First-principles data

Formula  Symmetry  System  Theory  Interstitial boron binding energy [eV]  Relaxation volume of one B interstitial [Å3]  Change in the cell's net magnetic moment due to a single boron interstitial [μ_B]
Hf2TaC3  Pnma  point defect B_i  r²SCAN  -2.96  8.2  0.00